Simulation summary

ordered AlP0.25As0.75 (I-42m, tetragonal)
functional: DFT (LDA)
conventional cell volume: 348.2 Å³
number of atoms in the cell: 16
volume per atom: 21.76 Å³

Y3KTe4 (R-3m, rhombohedral)
functional: r²SCAN+rVV10
conventional cell volume (hexagonal axes, Z = 3): 762.0 Å³
volume per atom: 31.75 Å³

CaGeI4 (C2/m)
functional: vdW-DF2
conventional cell volume: 508.0 Å³
number of formula units Z: 2

ZnBe3Te3S (R3m, rhombohedral)
functional: B1WC
conventional cell volume (hexagonal axes, 24 atoms): 508.4 Å³
volume per atom: 21.18 Å³

InPd6Gd2 (P-3m1, trigonal)
functional: DFT-r2SCAN
conventional cell volume: 170.9 Å³
number of atoms in the cell: 9

MoNb4Ge3 (I4/mcm, tetragonal)
functional: DFT-PBEsol
conventional cell volume: 511.3 Å³
number of formula units Z: 4

HfZrGe2Sb2 (P4mm)
functional: DFT-r2SCAN
conventional cell volume: 125.6 Å³
number of formula units Z: 1
volume per atom: 20.94 Å³

Ag2CdSnS4 (I-42m)
functional: DFT (LDA)
conventional cell volume (Z = 2): 371.0 Å³

BiNiHf (Pmma, orthorhombic)
functional: DFT-r2SCAN
conventional cell volume (Z = 2): 134.6 Å³

WCs2O2F4 (C2/m, monoclinic)
functional: optB88-vdW
conventional cell volume: 340.0 Å³
number of formula units Z: 2

Fr3VCl6·4H2O (Immm, orthorhombic)
functional: r²SCAN+U
conventional cell volume: 939.8 Å³
number of atoms in the cell: 44
volume per atom: 21.36 Å³

Sn2NiCu2Ag3 (R3m, rhombohedral)
functional: SevenNet-l3i5 (machine-learned potential)
conventional cell volume (hexagonal axes, Z = 3): 404.0 Å³

ordered GeS0.6Te0.4 (I4/mmm, tetragonal)
functional: DFT-PBE
conventional cell volume (20 atoms): 469.2 Å³
volume per atom: 23.46 Å³

SnFe5Pr (Pnma, orthorhombic)
functional: DFT-PBE
conventional cell volume (28 atoms): 444.1 Å³

AlGaTa2 (C2, monoclinic)
functional: HISS
conventional cell volume: 130.0 Å³
number of formula units Z: 2

Cu2BaO2 (I41/amd, tetragonal)
functional: DFT (LDA)
conventional cell volume: 308.6 Å³
number of formula units Z: 4
volume per atom: 15.43 Å³